r²SCAN+rVV10 with HSE06 band edges run on TiO2(100) [P42/mnm]/KN3(101) interface finished: valence band offset (TiO2 relative to KN3) = -0.949 eV, conduction band offset (TiO2 relative to KN3) = -3.09 eV
r²SCAN+rVV10 with HSE06 band edges run on ZnO(11-20)/FeS2(100) interface finished: valence band offset (ZnO relative to FeS2) = -0.865 eV, conduction band offset (ZnO relative to FeS2) = -0.583 eV
r²SCAN+rVV10 with HSE06 band edges run on B6O(0001)/TiO2(101) [P42/mnm] interface finished: valence band offset (B6O relative to TiO2) = 0.448 eV, conduction band offset (B6O relative to TiO2) = -0.123 eV
r²SCAN+rVV10 with HSE06 band edges run on Fm-3m CaS(100) on Fd-3m Ge(100) finished: valence band offset (CaS relative to Ge) = -2.62 eV, conduction band offset (CaS relative to Ge) = 0.103 eV
r²SCAN+rVV10 with HSE06 band edges run on CaF2(110)/CuInS2(110) interface finished: valence band offset (CaF2 relative to CuInS2) = -4.94 eV, conduction band offset (CaF2 relative to CuInS2) = 3.37 eV
r²SCAN+rVV10 with HSE06 band edges run on La2GeI2(0001)/GaAs(111)B interface finished: valence band offset (La2GeI2 relative to GaAs) = -0.762 eV, conduction band offset (La2GeI2 relative to GaAs) = -1.43 eV
r²SCAN+rVV10 with HSE06 band edges run on SnSe2(0001)/TiO2(110) [P42/mnm] interface finished: valence band offset (SnSe2 relative to TiO2) = 1.76 eV, conduction band offset (SnSe2 relative to TiO2) = -0.346 eV
r²SCAN+rVV10 with HSE06 band edges run on Pnma Sb2S3(100) on Pnma Bi2S3(100) finished: valence band offset (Sb2S3 relative to Bi2S3) = 0.324 eV
r²SCAN+rVV10 with HSE06 band edges run on La2Zr2O7(110)/SiC(110) [F-43m] interface finished: valence band offset (La2Zr2O7 relative to SiC) = -1.39 eV, conduction band offset (La2Zr2O7 relative to SiC) = 1.93 eV
r²SCAN+rVV10 with HSE06 band edges run on SnO2(100)/AlInP2(100) [zincblende (110)] interface, fit 2 finished: valence band offset (SnO2 relative to AlInP2) = -2.83 eV, conduction band offset (SnO2 relative to AlInP2) = -2.17 eV
r²SCAN+rVV10 with HSE06 band edges run on BaMg2Bi2(0001)/rhombohedral Ga2O3(0001) interface finished: valence band offset (BaMg2Bi2 relative to Ga2O3) = 4.31 eV, conduction band offset (BaMg2Bi2 relative to Ga2O3) = 0.243 eV
r²SCAN+rVV10 with HSE06 band edges run on Nd2O2Se(01-11)/Si(110) interface, fit 3 (remark: 4f levels left out) finished: valence band offset (Nd2O2Se relative to Si) = -1.21 eV, conduction band offset (Nd2O2Se relative to Si) = 0.655 eV
r²SCAN+rVV10 with HSE06 band edges run on YF3(010)/ScNiSb(110) interface finished: valence band offset (YF3 relative to ScNiSb) = -7.28 eV, conduction band offset (YF3 relative to ScNiSb) = 2.68 eV
r²SCAN+rVV10 with HSE06 band edges run on ZnGeO3(0001)/PbS(111) interface finished: valence band offset (ZnGeO3 relative to PbS) = -3.20 eV
r²SCAN+rVV10 with HSE06 band edges run on MoSe2(0001)/SrMg2Sb2(10-11) interface finished: valence band offset (MoSe2 relative to SrMg2Sb2) = -1.15 eV, conduction band offset (MoSe2 relative to SrMg2Sb2) = -1.04 eV
r²SCAN+rVV10 with HSE06 band edges run on SiO2(001) [P41212]/AgScO2(01-12) interface finished: valence band offset (SiO2 relative to AgScO2) = -2.04 eV, conduction band offset (SiO2 relative to AgScO2) = 2.00 eV
r²SCAN+rVV10 with HSE06 band edges run on P-43n Ag3PO4(110) on Fm-3m NiO(100) finished: valence band offset (Ag3PO4 relative to NiO) = -0.07 eV, conduction band offset (Ag3PO4 relative to NiO) = -2.93 eV
r²SCAN+rVV10 with HSE06 band edges run on V2O5(001)/ScVO4(100) interface finished: valence band offset (V2O5 relative to ScVO4) = -1.69 eV, conduction band offset (V2O5 relative to ScVO4) = -3.00 eV
HSE06 run on CdTe(110)/AgInTe2(110) interface (remark: not checked against measurements) finished: valence band offset (CdTe relative to AgInTe2) = -0.27 eV, conduction band offset (CdTe relative to AgInTe2) = 0.22 eV
r²SCAN+rVV10 with HSE06 band edges run on Fm-3m Na2S(111) on P63/mmc SrIn2P2(0001) finished: valence band offset (Na2S relative to SrIn2P2) = -2.98 eV, conduction band offset (Na2S relative to SrIn2P2) = -0.397 eV
r²SCAN+rVV10 with HSE06 band edges run on Na2S(111)/Sm2O2Se(01-11) interface, fit 2 (remark: 4f levels left out) finished: valence band offset (Na2S relative to Sm2O2Se) = -0.139 eV, conduction band offset (Na2S relative to Sm2O2Se) = 0.475 eV
r²SCAN+rVV10 with HSE06 band edges run on Tb2O2Te(101)/SiC2N4(110) interface (remark: 4f levels left out) finished: valence band offset (Tb2O2Te relative to SiC2N4) = 1.49 eV, conduction band offset (Tb2O2Te relative to SiC2N4) = -2.31 eV
r²SCAN+rVV10 with HSE06 band edges run on Sr3Sn2O7(100)/SrS2(112) interface finished: valence band offset (Sr3Sn2O7 relative to SrS2) = -2.49 eV, conduction band offset (Sr3Sn2O7 relative to SrS2) = -0.74 eV
r²SCAN+rVV10 with HSE06 band edges run on MgS(100)/BaWO4(001) interface finished: valence band offset (MgS relative to BaWO4) = 2.86 eV, conduction band offset (MgS relative to BaWO4) = 0.48 eV
r²SCAN+rVV10 with HSE06 band edges run on Pm-3m SrTiO3(110) on F-43m SiC(110) finished: valence band offset (SrTiO3 relative to SiC) = -2.21 eV, conduction band offset (SrTiO3 relative to SiC) = -1.10 eV
r²SCAN+rVV10 with HSE06 band edges run on CaO2(001)/polar orthorhombic ZrO2(100) interface finished: valence band offset (CaO2 relative to ZrO2) = 0.774 eV
r²SCAN+rVV10 with HSE06 band edges run on Mg3Sb2(0001)/SiS2(010) interface finished: valence band offset (Mg3Sb2 relative to SiS2) = 3.63 eV, conduction band offset (Mg3Sb2 relative to SiS2) = 0.28 eV
r²SCAN+rVV10 with HSE06 band edges run on LaCuO2(01-12)/CuGaS2(101) interface finished: valence band offset (LaCuO2 relative to CuGaS2) = -1.37 eV, conduction band offset (LaCuO2 relative to CuGaS2) = 0.261 eV
r²SCAN+rVV10 with HSE06 band edges run on GaSb(110)/CdZnTe2(112) [zincblende (110)] interface (remark: not checked against measurements) finished: valence band offset (GaSb relative to CdZnTe2) = 0.70 eV, conduction band offset (GaSb relative to CdZnTe2) = -0.22 eV
r²SCAN+rVV10 with HSE06 band edges run on Cu2HgSiTe4(001)/Mg2NF(001) interface finished: valence band offset (Cu2HgSiTe4 relative to Mg2NF) = 1.30 eV, conduction band offset (Cu2HgSiTe4 relative to Mg2NF) = -1.68 eV
r²SCAN+rVV10 with HSE06 band edges run on Sb2Te2Se(0001)/GaF3(01-12) interface finished: valence band offset (Sb2Te2Se relative to GaF3) = 7.66 eV, conduction band offset (Sb2Te2Se relative to GaF3) = 0.102 eV
r²SCAN+rVV10 with HSE06 band edges run on Ba3W2O9(01-12)/Rb2PbCl6(110) interface finished: valence band offset (Ba3W2O9 relative to Rb2PbCl6) = 1.36 eV, conduction band offset (Ba3W2O9 relative to Rb2PbCl6) = 4.01 eV